HgBaS2 [Pmc21, orthorhombic] was studied in derived from the RPA on the volume (on r²SCAN's orbitals), where its density by the RPA equals 6.02 g/cm³. In experiments on HgBaS2 (Pmc21), the density is 5.92 g/cm³ (measured density).